First-principles data

[r2SCAN+rVV10] Fr2PoBr4Cl2 (I4/mmm): quadrupole coupling size (Br) = 243 MHz, highest NQR line (Br) = 121 MHz, field gradient Vzz (Cl) = 14.4 ×10²¹ V/m², field gradient's asymmetry (Cl) = 0.00, quadrupole coupling size (Cl) = 28.4 MHz, highest NQR line (Cl) = 14.2 MHz
[r2SCAN] MgCuBi (P6_3mc): quadrupole coupling size (Cu) = 1.94 MHz, highest NQR line (Cu) = 0.971 MHz, field gradient Vzz (Bi) = 12.7 ×10²¹ V/m², field gradient's asymmetry (Bi) = 0.00, quadrupole coupling size (Bi) = 130 MHz, highest NQR line (Bi) = 21.7 MHz
[r2SCAN] MgAuAl4Ge2 (R-3m): quadrupole coupling size (Ge) = 4.34 MHz, highest NQR line (Ge) = 0.723 MHz
[r2SCAN] CoMnS4 (P2_1/c): quadrupole coupling size (Mn) = 11.3 MHz, highest NQR line (Mn) = 3.28 MHz
[r2SCAN] HfGa2Al8 (Immm): quadrupole coupling size (Ga) = 32.3 MHz, highest NQR line (Ga) = 16.3 MHz
[r2SCAN] Y3MgCu2AgIn2 (Amm2): quadrupole coupling size (Cu) = 16.8 MHz, highest NQR line (Cu) = 8.62 MHz, field gradient Vzz (Ag) = 2.09 ×10²¹ V/m², field gradient's asymmetry (Ag) = 0.65, field gradient Vzz (In) = -7.69 ×10²¹ V/m², field gradient's asymmetry (In) = 0.01
[r2SCAN] ZrTa2Ga2 (P4/mbm): quadrupole coupling size (Ta) = 666 MHz, highest NQR line (Ta) = 143 MHz, field gradient Vzz (Ga) = -2.43 ×10²¹ V/m², field gradient's asymmetry (Ga) = 0.18, quadrupole coupling size (Ga) = 10.0 MHz, highest NQR line (Ga) = 5.05 MHz
[r2SCAN] Cs3(B12Cl12)I (R-3m): quadrupole coupling size (I) = 68.3 MHz, highest NQR line (I) = 20.5 MHz
[r2SCAN+rVV10] Cu2GaAlTe4 (I-42m): quadrupole coupling size (Ga) = 1.36 MHz, highest NQR line (Ga) = 0.679 MHz, field gradient Vzz (Al) = 0.077 ×10²¹ V/m², field gradient's asymmetry (Al) = 0.00, quadrupole coupling size (Al) = 0.272 MHz, highest NQR line (Al) = 0.082 MHz
[r2SCAN] BaTiSi3O9 (P-6c2): quadrupole coupling size (Ti) = 2.59 MHz, highest NQR line (Ti) = 0.556 MHz, field gradient Vzz (Si) = 2.84 ×10²¹ V/m², field gradient's asymmetry (Si) = 0.56
[r2SCAN+rVV10] SrInAlTe4 (P4/nbm): quadrupole coupling size (In) = 63.8 MHz, highest NQR line (In) = 10.6 MHz, field gradient Vzz (Al) = -0.197 ×10²¹ V/m², field gradient's asymmetry (Al) = 0.00, quadrupole coupling size (Al) = 0.700 MHz, highest NQR line (Al) = 0.210 MHz
[r2SCAN+rVV10] zinc monoantimonide (ZnSb) (P-1): quadrupole coupling size (Sb) = 394 MHz, highest NQR line (Sb) = 116 MHz